Calculated properties

Calculations on Rh4CaBa [F-43m, cubic] with r2SCAN yield a principal EFG component V_zz at the Ba site of 0.00 ×10²¹ V/m², a principal EFG component V_zz at the Ca site of 0.00 ×10²¹ V/m², a principal EFG component V_zz at the Rh site of -3.36 ×10²¹ V/m² and a Rh-site field-gradient asymmetry parameter of 0.00. With r2SCAN, we obtain for Sc2Se3 [C2/m, monoclinic] (at 300 K) a frequency below which phonons contribute 50% of κ_L in 100 nm grains of 64 cm-1 and a frequency below which phonons contribute 90% of κ_L in 100 nm grains of 163 cm-1. Calculations on Y4N2Te2Se [C2/m] with r2SCAN+SOC (remark: The undoped crystal's own electrons and holes change the coefficient by 10 μV/K or more up to 10¹⁸ per cm³ at 600 K and up to 10¹⁹ at 900 K, and the second set's often at heavier doping and lower temperature too. Those values hang on the gap, and on giving electrons and holes the same relaxation time. r2SCAN usually makes a gap too narrow. HSE06 gives these bands a gap of 1.05 eV) yield an intrinsic electrical conductivity divided by the relaxation time at 600 K of 0.011 ×10¹⁸ per Ω m s and an intrinsic electrical conductivity divided by the relaxation time at 900 K of 0.18 ×10¹⁸ per Ω m s. Calculations on n-type carriers in SnS2 [R-3m, rhombohedral] with HSE06+SOC yield a maximum S²σ/τ at 300 K of 17 ×10¹⁰ W/(m K² s), a maximum S²σ/τ at 600 K of 42 ×10¹⁰ W/(m K² s) and a maximum S²σ/τ at 900 K of 70 ×10¹⁰ W/(m K² s). Calculations on Cs4AuH2Cl [P2/m] with r2SCAN+rVV10 yield a formation energy from the elements of -0.77 eV/atom. With PET-OMAD-S (machine-learned potential), we obtain for Mg2Hg2Se3Te [R3m] (on the lattice of Cd2Hg2Se3Te) (remark: without LO-TO splitting) an ω_max(Γ) of 288 cm-1. With r2SCAN, we obtain for a (100)-oriented Ni3CoSi4 surface [Pm, monoclinic] (top layer a half-occupied layer of Si, then 2 Ni and, on the other side, top layer a half-occupied layer of Si, then Si and CoNi) an average surface formation energy of 2.50 J m⁻² and a mean direction-averaged surface stress (tensile positive) of 2.3 N/m. With r2SCAN+rVV10, we obtain for InCdAsS [R3m, rhombohedral] a magnitude of the S quadrupole coupling constant of 2.70 MHz and a highest-frequency S NQR line of 1.35 MHz. Calculations on amorphous Al60Si40 oxynitride with 31% N with r2SCAN+rVV10 (remark: a learned potential made the glass) yield an ε_∞ of 3.13 and a total static dielectric constant of 8.25. Calculations on Sc2LiCl6 [R3, rhombohedral] with r2SCAN yield an average atomic basin volume of lithium from Bader analysis of 3.7 Å3, an average atomic basin volume of scandium from Bader analysis of 10.6 Å3 and an average atomic basin volume of chlorine from Bader analysis of 30.4 Å3. Calculations on Au2Pd5Ta [I4/mmm, tetragonal] with r2SCAN yield an unscreened free-carrier plasma energy ħω_p of 3.85 eV, a minimum unscreened ħω_p over polarizations of 3.67 eV, a −Re(ε)/Im(ε) at a wavelength of 633 nm of 0.05, a fraction of incident sunlight absorbed by an opaque specimen of 39 %, a luminous transmittance T_lum for a 10 nm thin film of 13 % and a width of the hyperbolic region of 0.00 eV. Calculations on BaMnCoP2 [I-4m2] with PBEsol+DMFT yield a largest long-lived d-shell local moment in the paramagnetic state of 0.516 Bohr magnetons, a max. d-shell μ_inst of 2.019 Bohr magnetons and a quasiparticle mass enhancement 1/Z of 1.447. With r2SCAN+SOC, we obtain for holes in Sb2O5 [C2/c] (remark: The undoped crystal's own electrons and holes change the coefficient by 10 μV/K or more up to 10¹⁸ per cm³ at 900 K, and the second set's often at heavier doping and lower temperature too. Those values hang on the gap, and on giving electrons and holes the same relaxation time. r2SCAN usually makes a gap too narrow. HSE06 gives these bands a gap of 2.34 eV) a Seebeck coefficient at 900 K and a carrier concentration of 1e+18 cm⁻³ of 796 μV K⁻¹, a Seebeck coefficient at 900 K and a carrier concentration of 1e+19 cm⁻³ of 691 μV K⁻¹, a Seebeck coefficient at 900 K and a carrier concentration of 1e+20 cm⁻³ of 494 μV K⁻¹ and a Seebeck coefficient at 900 K and a carrier concentration of 1e+21 cm⁻³ of 298 μV K⁻¹. With r2SCAN+rVV10, we obtain for C39H31NO4S [P1, triclinic] a C 2p orbital occupancy per atom of 2.8, an occupied C 2p band center relative to the valence band maximum of -5.02 eV, a H 1s orbital occupancy per atom of 0.7, an occupied H 1s band center relative to the valence band maximum of -5.91 eV, an O 2p orbital occupancy per atom of 4.6 and an occupied O 2p band center relative to the valence band maximum of -4.18 eV. With LDA, we obtain for Ga3AlN4 [P3m1] a hole effective mass (harmonic mean over directions) of 0.637 mₑ. With r2SCAN+rVV10, we obtain for Pt3S2Se4 [P3m1, trigonal] an elastic constant C44 of 25.22 GPa and a Poisson's ratio (Hill) of 0.222. Calculations on a (10-10)-oriented IrSrTeO6 surface [P312, trigonal] (top layer Te, then 2 O and, on the other side, top layer SrO2, then Ir) with r2SCAN yield an average surface formation energy of 1.00 J m⁻² and a mean direction-averaged surface stress (tensile positive) of 0.6 N/m. With r2SCAN+rVV10, we obtain for ScRh3 (100) deposited on tetragonal ZrO2 (001) (remark: this method failed a lab check: work of separation) a work of separation (WoS) of 2.34 J m⁻². With r2SCAN, we obtain for CaBi2O4 [C2/m] a mass-specific isochoric heat capacity at 298 K of 0.283 J/(g K). With r2SCAN, we obtain for Ga2Ni6Sc3 [Im-3m, cubic] a mean atomic volume of 14.2 Å³/atom. Calculations on AlGa2Mg6 [C2/m, monoclinic] with r2SCAN yield a magnitude of the Al quadrupole coupling constant of 5.64 MHz and a highest-frequency Al NQR line of 1.67 MHz. Calculations on TaLi2NaSe4 [P-42m, tetragonal] with r2SCAN+rVV10 yield a mean atoms-in-molecules (AIM) charge on Na of 0.86 e, a mean atoms-in-molecules (AIM) charge on Li of 0.88 e, a mean atoms-in-molecules (AIM) charge on Ta of 1.78 e and a mean atoms-in-molecules (AIM) charge on Se of -1.10 e. Calculations on TiCuCsSe3 [P21/m, monoclinic] with r2SCAN+rVV10 yield a magnitude of the Cu quadrupole coupling constant of 8.17 MHz, a highest-frequency Cu NQR line of 4.09 MHz, a principal EFG component V_zz at the Ti site of -2.82 ×10²¹ V/m², a Ti-site field-gradient asymmetry parameter of 0.16, a magnitude of the Ti quadrupole coupling constant of 16.8 MHz and a highest-frequency Ti NQR line of 3.60 MHz. Calculations on RuPb2O6 [P42/mnm, tetragonal] with r2SCAN yield a mean atomic volume of 13.0 Å³/atom. Calculations on LaRh2PtB [P4/mmm] with PBEsol (remark: without LO-TO splitting) yield an ω_max(Γ) of 551 cm-1. With r2SCAN, we obtain for RuMnCaO6 [P312, trigonal] an average local spin moment of manganese inside atom-centered spheres of 2.40 Bohr magnetons. Calculations on an aluminum-for-magnesium substitution in MgCu2SiSe2S2 [Fmm2, orthorhombic] (in the growth that favours it most) with r2SCAN with HSE06 band edges (remark: further charges may be stable) yield a formation energy (charge +1, Fermi level at VBM) of -0.16 eV and a formation energy (charge -1, Fermi level at VBM) of 4.20 eV. With r2SCAN, we obtain for Tl3Cs2Sb [C2/c, monoclinic] a Fermi-level density of states of 0.36 per eV per atom. Calculations on ZnIr4Ta3 [P4/mmm, tetragonal] with r2SCAN yield a R at λ = 450 nm of 53 %, a R at λ = 550 nm of 52 %, a R at λ = 633 nm of 48 % and a R at λ = 650 nm of 47 %. With r2SCAN, we obtain for CuTiSi [P-62m, hexagonal] an elastic modulus c11 of 278 GPa, an elastic modulus c12 of 80.0 GPa, an elastic modulus c13 of 105 GPa, an elastic modulus c33 of 228 GPa and an elastic modulus c44 of 124 GPa. With r2SCAN+rVV10, we obtain for BiSc2Y2Sb [I4mm, tetragonal] a R at λ = 450 nm of 40 %, a R at λ = 550 nm of 32 %, a R at λ = 633 nm of 32 % and a R at λ = 650 nm of 34 %. Calculations on Rh5Hf [Cmmm, orthorhombic] with HSE06 yield a calculated band gap of 0.00 eV.